First-principles data

According to PET-MAD-S 1.6 (machine-learned potential), LaTiAu2Ga in I-4m2 has a unit-cell volume (Z = 2) of 211.7 Å³ and a volume per atom of 21.17 Å³.